DFT results

| Formula | Symmetry | Functional | Result |
|---|---|---|---|
| Y4CdAs4S | R3m, No. 160 | PET-MAD-S 1.6 (machine-learned potential) | cell volume V (hexagonal axes) 959.9 Å³; number of formula units Z 3 |
| CsKSbF6 | P3m1 | PBEsol | cell volume V (Z = 1) 161.7 Å³ |
| 1T-SnSe2 | P-3m1 | r²SCAN+D3(BJ) | volume of the conventional unit cell 78.86 Å³; number of formula units Z 1; volume per atom 26.29 Å³ |
| Ti3Cu2O | P4132, No. 213 | r2SCAN | unit-cell volume 301.4 Å³; number of atoms in the cell 24 |